{"compound": "CsLaMnS3", "space_group": "Cmcm", "method": "r²SCAN+rVV10", "magnetization M [μB per atom]": 0.0}
{"compound": "MnPd7Sb2", "space_group": "I4/mmm", "method": "r2SCAN", "magnetization M [μB per atom]": 0.5}
{"compound": "CsScMnI6", "space_group": "P312", "system": "+3% (0001) biaxial strain", "method": "HSE06", "magnetization M [μB per atom]": 0.6}
{"compound": "Sb2TeS2", "space_group": "R3m", "method": "vdW-DF-cx", "magnetization M [μB per atom]": 0.0}
{"compound": "Co3Ni2Cu", "space_group": "C2/m", "method": "r2SCAN", "magnetization M [μB per atom]": 1.1}
{"compound": "Ra6TmAc(BO3)6", "space_group": "R-3", "method": "PBE0", "remark": "4f moments left out", "magnetization M [μB per atom]": 0.0}
{"compound": "NaPbVF6", "space_group": "P-31c", "method": "r²SCAN+U", "magnetization M [μB per atom]": 0.2}
{"compound": "Mn4N3", "space_group": "I4/mmm", "method": "r2SCAN", "magnetization M [μB per atom]": 0.1}
{"compound": "Sc4Hf3O12", "space_group": "P-1", "method": "r2SCAN", "magnetization M [μB per atom]": 0.0}
{"compound": "Rb3LiSc2Cl9", "space_group": "P-3m1", "method": "r²SCAN+rVV10", "magnetization M [μB per atom]": 0.1}
{"compound": "CoZn2In", "space_group": "Pnma", "method": "r2SCAN", "magnetization M [μB per atom]": 0.0}
{"compound": "GdVO3", "space_group": "Pnma", "system": "(001) facet, 5.3 Å thick film", "method": "PBEsol", "remark": "not the ground state", "magnetization M [μB per atom]": 1.8}
{"compound": "MgMn5S8", "space_group": "I-4m2", "method": "r2SCAN", "magnetization M [μB per atom]": 0.3}
{"compound": "YZrCo6B4", "space_group": "Pmmm", "method": "r2SCAN", "magnetization M [μB per atom]": 0.0}
{"compound": "VP4", "space_group": "C2/c", "method": "r2SCAN", "magnetization M [μB per atom]": 0.0}
{"compound": "Rb2MnBr4", "space_group": "Fmmm", "system": "uniaxial strain ∥ [001]: -2%", "method": "BLYP", "magnetization M [μB per atom]": 0.0}
{"compound": "Y2Co3IrP4", "space_group": "P-4m2", "method": "r2SCAN", "magnetization M [μB per atom]": 0.0}
{"compound": "Ti2NbFe5B2", "space_group": "P4/mbm", "method": "r2SCAN", "magnetization M [μB per atom]": 0.0}
{"compound": "AuSi2AsP2", "space_group": "Cmc21", "method": "HSEsol", "magnetization M [μB per atom]": 0.0}
{"compound": "CaAg3Ni4O12", "space_group": "Im-3", "method": "r²SCAN+U", "magnetization M [μB per atom]": 0.1}
{"compound": "MgSi2O5", "space_group": "Pmmn", "method": "HSE06", "magnetization M [μB per atom]": 0.0}
{"compound": "MnPdP", "space_group": "P4/nmm", "method": "LDA", "magnetization M [μB per atom]": 0.6}
{"compound": "MnRu4CuGa2", "space_group": "P4/mmm", "method": "SCAN", "magnetization M [μB per atom]": 0.1}
{"compound": "Ni3PaO6", "space_group": "R3", "method": "r²SCAN+U", "magnetization M [μB per atom]": 0.0}